Compound & Space group & Case & Method & Frequency below which heat is carried (50%) [cm-1] & Frequency below which heat is carried (90%) [cm-1] \\
\hline
BaCa$_{2}$Y$_{6}$O$_{12}$ & #174 & evaluated at temperature T = 600 K & DFT (r2SCAN) & 72 & 221 \\
V$_{2}$Fe$_{3}$Ge$_{2}$ & #160 & evaluated at temperature T = 600 K & DFT (r2SCAN) & 105 & 253 \\
Ti$_{2}$Ni$_{2}$GaSb & #122 & evaluated at temperature T = 600 K & DFT (r2SCAN) & 75 & 146 \\
Ni3PdO6 & R3 & at 600 K & r2SCAN+U & 92 & 179 \\